Na3LaN (P4/nmm, #129)
functional: DFT (r2SCAN)
net magnetic moment μ: 0.00 μB/atom

BaGd2O4 (Fd-3m, #227)
functional: DFT (r2SCAN)
net magnetic moment μ: 0.00 μB/atom

CaAg2PuCl8 (P2/m, #10)
functional: r2SCAN+rVV10
net magnetic moment μ: 0.00 μB/atom

ordered WTe0.5S1.5 (P3m1, #156)
functional: DFT (r2SCAN)
net magnetic moment μ: 0.00 μB/atom

Eu5Sn2As6 (Pbam)
functional: r2SCAN+rVV10
net magnetic moment μ: 2.68 μB/atom

hcp Ni (P63/mmc), -2% biaxial strain in the (10-10) plane
functional: DFT-PBEsol
net magnetic moment μ: 0.59 μB/atom
lab value: unstrained Ni (fcc, Fm-3m): saturation moment per atom 0.61 μB (298 K)

Mg2InPSe2 (P63mc, #186)
functional: r2SCAN+rVV10
net magnetic moment μ: 0.00 μB/atom

NpCuPO (P4/nmm)
functional: DFT (r2SCAN)
net magnetic moment μ: 0.00 μB/atom